{"compound": "Mg₄CdHgSe₆", "space_group": "P1, no. 1", "method": "MACE-MPA-0+D3(BJ) (machine-learned potential)", "transverse speed of sound in a polycrystal [km/s]": 1.843, "elastic Debye temperature [K]": 205.6}
{"compound": "Li₅InF₈", "space_group": "I4̄m2, no. 119", "method": "r²SCAN", "transverse speed of sound in a polycrystal [km/s]": 3.163, "elastic Debye temperature [K]": 498.2}
{"compound": "Cu₂ZnGeSeS₂Te", "space_group": "Cm, no. 8", "method": "PET-MAD-S 1.6 (machine-learned potential)", "transverse speed of sound in a polycrystal [km/s]": 2.367, "elastic Debye temperature [K]": 283.9}
{"compound": "ordered GaAs₀.₅P₀.₅", "space_group": "Pmc2₁, no. 26", "method": "HSE06", "transverse speed of sound in a polycrystal [km/s]": 3.300, "elastic Debye temperature [K]": 390.8}
{"compound": "HfZr₇Fe₂Ni₂As₄", "space_group": "Cm, no. 8", "method": "PET-OMat-S (machine-learned potential)", "transverse speed of sound in a polycrystal [km/s]": 2.890, "elastic Debye temperature [K]": 368.0}
{"compound": "MgCdHgTe3", "space_group": "Cm", "method": "r²SCAN", "transverse speed of sound in a polycrystal [km/s]": 1.553, "elastic Debye temperature [K]": 159.1}
{"compound": "GaAl₅P₆", "space_group": "C222, no. 21", "method": "r²SCAN", "transverse speed of sound in a polycrystal [km/s]": 4.481, "elastic Debye temperature [K]": 541.9}
{"compound": "Mg4Cu4Sn3Sb", "space_group": "P-43m", "method": "PBEsol", "transverse speed of sound in a polycrystal [km/s]": 2.575, "elastic Debye temperature [K]": 317.7}
{"compound": "Zr₆NiInGa", "space_group": "P6̄, no. 174", "method": "PET-OMat-S (machine-learned potential)", "transverse speed of sound in a polycrystal [km/s]": 2.488, "elastic Debye temperature [K]": 301.1}
{"compound": "HfCr₄Ga₃", "space_group": "P4/mmm, no. 123", "method": "PBEsol", "transverse speed of sound in a polycrystal [km/s]": 2.820, "elastic Debye temperature [K]": 386.3}
{"compound": "Sc₂ZnAl", "space_group": "P4/mmm, no. 123", "method": "PBEsol", "transverse speed of sound in a polycrystal [km/s]": 3.435, "elastic Debye temperature [K]": 430.4}
{"compound": "InGaAlAs3", "space_group": "Cc", "method": "PBEsol", "transverse speed of sound in a polycrystal [km/s]": 2.683, "elastic Debye temperature [K]": 306.5, "hole mass (harmonic mean over directions) [m_e]": 0.106}
{"compound": "CsRbAu₂Cl₂F₄", "space_group": "Cm, no. 8", "method": "PET-MAD-S 1.6 (machine-learned potential)", "transverse speed of sound in a polycrystal [km/s]": 1.075, "elastic Debye temperature [K]": 121.9}
{"compound": "Ba₃SrCa₄Sb₄", "space_group": "Amm2, no. 38", "method": "PBEsol", "transverse speed of sound in a polycrystal [km/s]": 2.216, "elastic Debye temperature [K]": 222.4}
{"compound": "CaAuO2", "space_group": "C2/m", "method": "PBEsol", "transverse speed of sound in a polycrystal [km/s]": 2.212, "elastic Debye temperature [K]": 308.1}
{"compound": "TaVAl₆", "space_group": "Amm2, no. 38", "method": "PET-OMAD-S (machine-learned potential)", "transverse speed of sound in a polycrystal [km/s]": 4.063, "elastic Debye temperature [K]": 541.8}
{"compound": "Ag₂AuCu₅", "space_group": "Cmmm, no. 65", "method": "PET-MAD-S 1.6 (machine-learned potential)", "transverse speed of sound in a polycrystal [km/s]": 1.923, "elastic Debye temperature [K]": 268.4}
{"compound": "Sr2NiAu3Zn4", "space_group": "Amm2", "method": "MACE-MPA-0 (machine-learned potential)", "transverse speed of sound in a polycrystal [km/s]": 1.429, "elastic Debye temperature [K]": 173.4}
{"compound": "BaSrAuO₂I", "space_group": "C2/m, no. 12", "method": "MACE-MPA-0 (machine-learned potential)", "transverse speed of sound in a polycrystal [km/s]": 1.440, "elastic Debye temperature [K]": 159.7}
{"compound": "HfTaCoNi", "space_group": "Amm2", "method": "HSE06", "transverse speed of sound in a polycrystal [km/s]": 2.442, "elastic Debye temperature [K]": 331.0}
{"compound": "Nb6Cr2Sn", "space_group": "Imm2", "method": "PET-OMat-S (machine-learned potential)", "transverse speed of sound in a polycrystal [km/s]": 2.111, "elastic Debye temperature [K]": 275.0}
{"compound": "InAl₄P₄As", "space_group": "I4̄, no. 82", "method": "r²SCAN", "transverse speed of sound in a polycrystal [km/s]": 3.829, "elastic Debye temperature [K]": 453.3}
{"compound": "BaYAgSTe₂", "space_group": "Cmcm, no. 63", "method": "PBEsol", "transverse speed of sound in a polycrystal [km/s]": 2.148, "elastic Debye temperature [K]": 233.9}
{"compound": "Ti7Sn", "space_group": "I4/mmm", "method": "r²SCAN", "remark": "doubtful", "transverse speed of sound in a polycrystal [km/s]": 2.744, "elastic Debye temperature [K]": 350.9}